compound	symmetry	functional	result
Cs2MgSiTe4	I-42m	PBEsol	cell volume V (16 atoms) 582.6 Å³
As3 Li4 Mn2	C222	r²SCAN	cell volume V (Z = 4) 647.6 Å³
chalcopyrite copper iron sulfide	-	LAK	cell volume V (Z = 4) 306.6 Å³
Ac3 Al1 Te6	Cmc2_1	r²SCAN	cell volume V 1585 Å³; number of atoms in the cell 40
Ca4Cu3AuGa2	Cm	r²SCAN	cell volume V (20 atoms) 422.2 Å³; volume per atom 21.11 Å³
Al2 B1 Ga3 P6	P3m1	r²SCAN	cell volume V 227.6 Å³; number of formula units Z 1
chalcopyrite zinc germanium arsenide	-	HSE06	cell volume V 364.3 Å³; number of atoms in the cell 16; volume per atom 22.77 Å³
Al3 Ca1 Zn2	P6/mmm	r²SCAN	cell volume V 111.7 Å³; number of formula units Z 1
Cd1 Cu2	I4/mmm	PET-MAD-S 1.6 (machine-learned potential)	cell volume V (Z = 2) 86.06 Å³; volume per atom 14.34 Å³
As1 Na1 O5 Ti1	Cc	PBEsol	cell volume V (Z = 4) 386.6 Å³
Bi1 Cu1 Rh2	Fm-3m	r²SCAN	cell volume V (Z = 4) 250.6 Å³; volume per atom 15.66 Å³
CsRbK2Nb4O12	I4/mmm	PBEsol	cell volume V 521.6 Å³; number of formula units Z 2
Ge2 Sn1 Zr5	I4/mcm	r²SCAN	cell volume V 664.3 Å³; number of formula units Z 4
Ca3 O1 S4 Ti1	P-1	r²SCAN	cell volume V (Z = 8) 1470 Å³; volume per atom 20.41 Å³
Cu1 Ga1 Ir1 Zn1	I-4m2	r2SCAN+SOC	cell volume V (8 atoms) 106.3 Å³; volume per atom 13.29 Å³
Fe1 Rh2 Zn1	P4/mmm	r²SCAN	cell volume V 53.24 Å³; number of atoms in the cell 4; volume per atom 13.31 Å³
Ag5 Cu1 Sn6	P-3m1	CHGNet 0.3.0 (machine-learned potential)	cell volume V 277.7 Å³; number of formula units Z 1
Fe8 O28 P7 V1	P1	r2SCAN+U	cell volume V 502.0 Å³; number of formula units Z 1
Cu2 Ge1 Se1 Te2	Imm2	PET-OMat-S (machine-learned potential)	cell volume V 308.6 Å³; number of atoms in the cell 12
Bi1 Pd3	Pmma	MACE-MPA-0 (machine-learned potential)	cell volume V (Z = 4) 285.8 Å³
titania	Fd-3m	MACE-MPA-0 (machine-learned potential)	cell volume V 596.9 Å³; number of atoms in the cell 24; volume per atom 24.87 Å³
Ge1 O4 Si1	P2_1	SevenNet-0 (machine-learned potential)	cell volume V 194.2 Å³; number of atoms in the cell 12; volume per atom 16.19 Å³
Fe3 Mn1	Pmma	PET-OMat-S (machine-learned potential)	cell volume V (8 atoms) 89.86 Å³
Ti4PdInC2	P-6m2	MS-B86bl	cell volume V 112.8 Å³; number of atoms in the cell 8
Mo2 S1 Se3	P3m1	rev-vdW-DF2	cell volume V 118.8 Å³; number of formula units Z 1
Au1 Ba4 Cu2	C2/m	PET-OMat-S (machine-learned potential)	cell volume V 555.4 Å³; number of atoms in the cell 14; volume per atom 39.67 Å³
perovskite SrIrO3	Pnma	r²SCAN	cell volume V (20 atoms) 245.5 Å³; volume per atom 12.28 Å³
EuIrAl2	Cmcm	r²SCAN	cell volume V 331.4 Å³; number of atoms in the cell 16
Cs3RbAu2Bi2	Pm	r²SCAN	cell volume V 348.5 Å³; number of atoms in the cell 8; volume per atom 43.56 Å³
Ba2 Mg2 S3 Se1	Pmm2	r²SCAN	cell volume V 210.2 Å³; number of formula units Z 1
Au4 Bi3 Sn2	C2/m	PBEsol	cell volume V (18 atoms) 439.5 Å³; volume per atom 24.42 Å³
Al2 In1 N7 Sc4	R-3m	PBEsol	cell volume V (hexagonal axes, Z = 3) 444.7 Å³